Simulation summary

formula  symmetry  theory  remark  result
TlCo₄S₄  I4/m, No. 87  r2SCAN meta-GGA  -  cell volume (Z = 2) 338.6 Å³
CdHg₂Se₃  Cmc2₁, No. 36  GGA-PBEsol  doubtful: two programs disagree under PBEsol  cell volume 690.8 Å³; number of atoms in the cell 24
CdIrF₆  R3̄, No. 148  r2SCAN meta-GGA  -  cell volume (hexagonal axes, Z = 3) 335.1 Å³
NbPt₂Cu  Pmmn, No. 59  r2SCAN meta-GGA  -  cell volume (Z = 2) 119.0 Å³
sodium lanthanum titanate (NaLaTi₂O₆)  Fm3̄m, No. 225  MACE-MPA-0 (machine-learned potential)  -  cell volume 476.0 Å³; number of atoms in the cell 40
Cu2AgAu4  Pbam  r2SCAN meta-GGA  -  cell volume 232.3 Å³; number of atoms in the cell 14
half-Heusler ScPtSb  F4̄3m, No. 216  rev-vdW-DF2  -  cell volume 257.0 Å³; number of atoms in the cell 12
BaTl₂Se₂O₈  R3̄m, No. 166  HISS+SOC  -  cell volume (hexagonal axes, Z = 3) 675.1 Å³
HfSnS₄  C2/m, No. 12  BEEF-vdW  -  cell volume (12 atoms) 301.1 Å³
scheelite-type strontium molybdate  I4₁/a, No. 88  r2SCAN meta-GGA  -  cell volume (24 atoms) 352.1 Å³; volume per atom 14.67 Å³
YSc₂AlO₆  R3, No. 146  MACE-MPA-0 (machine-learned potential)  -  cell volume (hexagonal axes, 30 atoms) 382.4 Å³; volume per atom 12.75 Å³
antimony(V) sulfide (Sb₂S₅)  P2₁/c, No. 14  r2SCAN+rVV10  -  cell volume 699.7 Å³; number of formula units Z 4
Zr₃TaGa₂  P3̄m1, No. 164  GGA-PBEsol  -  cell volume 111.4 Å³; number of atoms in the cell 6
SnPbSeTe  I4̄m2, No. 119  optB88-vdW  -  cell volume (Z = 4) 504.1 Å³; volume per atom 31.51 Å³
CsNaMnCl₄Br₂  I4̄m2, No. 119  HSE06 hybrid DFT  -  cell volume 535.8 Å³; number of atoms in the cell 18
CeNiAsH2  P63/mmc  r2SCAN meta-GGA  -  cell volume 125.8 Å³; number of formula units Z 2
C₅H₁₀N₂O₆  P2₁, No. 4  r2SCAN+rVV10  -  cell volume 392.8 Å³; number of atoms in the cell 46
RbBeVS₄  I4̄, No. 82  r2SCAN+rVV10  -  cell volume (14 atoms) 330.7 Å³
thortveitite-type Mg2As2O7  C2/m  HSE06 hybrid DFT  -  cell volume (22 atoms) 260.3 Å³; volume per atom 11.83 Å³
SnTi₂S₂Se₄  P3m1, No. 156  r2SCAN+rVV10  -  cell volume 203.5 Å³; number of formula units Z 1
AlB2-type ScB2  P6/mmm  r2SCAN0  -  cell volume (3 atoms) 29.94 Å³
K₄CrSe₂Cl₃  R3̄m, No. 166  r2SCAN meta-GGA  -  cell volume (hexagonal axes, 30 atoms) 811.5 Å³
1T-palladium disulfide  -  r2SCAN+rVV10  -  cell volume 52.65 Å³; number of formula units Z 1; volume per atom 17.55 Å³
In₄Al₂N₃P₃  Cm, No. 8  PET-OMat-S (machine-learned potential)  -  cell volume 452.5 Å³; number of atoms in the cell 24
Pd₆Ag₂S  Fm3̄m, No. 225  r2SCAN meta-GGA  -  cell volume 577.4 Å³; number of atoms in the cell 36
Re₂Os₄Ir  P6₃/mmc, No. 194  r2SCAN meta-GGA  -  cell volume (14 atoms) 198.8 Å³
tantalum carbide (TaC)  P6̄2m, No. 189  r2SCAN meta-GGA  -  cell volume 72.69 Å³; number of formula units Z 3
KRh₂AsTe  P4/nmm, No. 129  r2SCAN meta-GGA  -  cell volume 233.3 Å³; number of atoms in the cell 10
Pd2PtSn4  C2/m  SG4  -  cell volume (14 atoms) 282.4 Å³
Sc₆AgGa₂  P4₂/mnm, No. 136  r2SCAN meta-GGA  -  cell volume (18 atoms) 379.8 Å³; volume per atom 21.10 Å³
Ba₄MgPu₃O₁₂  C2/m, No. 12  r2SCAN+U  -  cell volume (40 atoms) 637.6 Å³
CsRbPdF₄  Pmmm, No. 47  WC  -  cell volume (7 atoms) 156.3 Å³